r2SCAN+rVV10 gives cubic GaAs(100) with a tetragonal CdSnP2(100) overlayer, lattice match 2 a closest atomic contact across the interface of 2.32 angstrom.

r²SCAN gives BeCdSe2 (P-4m2) a static relative permittivity of 9.5.

r²SCAN predicts that NiPdAuIn (Pmmm, no. 47) has a number of electrons in occupied 3d states per Ni atom of 9.0, a Ni 3d-band center vs. E_F (occupied states) of -1.09 eV, a number of electrons in occupied 4d states per Pd atom of 9.4, a Pd 4d-band center vs. E_F (occupied states) of -3.09 eV, a number of electrons in occupied 5d states per Au atom of 9.6 and an Au 5d-band center vs. E_F (occupied states) of -4.88 eV.

r²SCAN gives Ag2MnCr2S6 (C2/m, no. 12) an elastic tensor component C44 of 0.9 GPa, an elastic tensor component C55 of 5.4 GPa, an elastic tensor component C66 of 40.8 GPa, an elastic tensor component C15 of 5.3 GPa, an elastic tensor component C25 of 5.4 GPa and an elastic tensor component C35 of 25.0 GPa.

HSE06+SOC predicts that p-type carriers in BaSnO2 (P21/c, no. 14) has a S (300 K, doping 1e+18 cm⁻³) of 540 μV/K, a S (300 K, doping 1e+19 cm⁻³) of 342 μV/K, a S (300 K, doping 1e+20 cm⁻³) of 154 μV/K and a S (300 K, doping 1e+21 cm⁻³) of 40 μV/K.

r²SCAN gives La2ScGe2 (Immm) a d_NN(Sc–Ge) of 2.79 angstrom and a d_NN(La–Ge) of 3.24 angstrom.

r²SCAN gives Ca2Ru2Si2B (C2/m, no. 12) a mean Bader effective charge Q_B of Ca of 1.41 e, a mean Bader effective charge Q_B of Ru of -1.12 e, a mean Bader effective charge Q_B of Si of -0.15 e and a mean Bader effective charge Q_B of B of -0.29 e.

r²SCAN predicts that CdGeMoO6 (P3, no. 143) has a net spin moment of 0.00 Bohr magnetons per atom.